Computed values

Task: estimate the r2SCAN+rVV10 result for Mg2CdSe3 [Cc].
Answer: net moment per formula unit 0.00 μB

Task: estimate the PBEsol+SOC result for Gd2MnFe2 [Immm] (remark: another spin order may be lower).
Answer: magnetic moment per formula unit 12.88 μB

Q: What does vdW-DF-cx give for ReO2I2 [I4/mmm]?
A: The net magnetic moment is 0.00 μB/formula unit.

Task: estimate the r2SCAN result for Sc6HfZr6TaN16 [R-3m].
Answer: total spin moment per formula unit 0.00 μB